DFT results

Br₃CsCu (space group C222₁)
functional: HSE06
computed E_g^dir: 1.80 eV

O₆RbTe₂Y (space group Pnma)
functional: r²SCAN+D4
E_form: -2.07 eV/atom

CaMg₂Ru (space group Cmcm)
functional: r2SCAN
Re(ε) at 633 nm: -2.9
optical dielectric constant (imaginary part, 633 nm): 18

Ga₅NiSiSr₂ (space group Cmcm)
functional: r2SCAN
volume: 20.1 A^3/atom

HgNpO₈Te₂ (space group C2/m), Mössbauer hyperfine parameters of 237Np
functional: r²SCAN+rVV10
Np isomer shift relative to NpAl₂: -53 mm/s

BaYAgTe3 (space group C2/m)
functional: r²SCAN+rVV10
main component V_zz of the EFG tensor at Y: 1.95 ×10²¹ V/m²
EFG asymmetry parameter η at the Y site: 0.32

Ba4MgSi2N6 (space group Fddd)
functional: r2SCAN
Fröhlich coupling constant α for electrons: 2.54
electron polaron stabilization energy: 110 meV
effective mass of the electron polaron: 1.5 mₑ
effective LO phonon energy ħω_LO: 42 meV

ScPd6Zn (space group P4/mmm)
functional: r2SCAN
absorption cross section per unit volume of a small sphere in water from 400 to 700 nm: 12 μm²/μm³
absorption cross section per unit volume of a small sphere in water from 700 to 1350 nm: 5.9 μm²/μm³

P63/mmc RhTe(10-10) on I-42d MgSiAs2(101)
functional: r²SCAN+rVV10
remark: this method failed a lab check: work of separation
work of separation W_sep: 0.96 J/m^2

Y2Zr3N6 (space group C2/m)
functional: r2SCAN
modulus of rigidity: 118 GPa
Young's modulus E: 291 GPa

HgSeSn (space group P3m1)
functional: HSE06+SOC
undoped Seebeck coefficient at 300 K: -16 μV/K
undoped Seebeck coefficient at 600 K: -27 μV/K
undoped Seebeck coefficient at 900 K: -34 μV/K

Au₆Hf₃Pd₂Sc (space group I4mm)
functional: PET-OMat-S (machine-learned potential)
compression modulus: 148 GPa